First-principles data

r²SCAN+U gives CoPtF₆ (#163) an effective mass of electrons in the (001) plane of 4.3 m_e and an effective electron mass in the c direction of 1.7 m_e.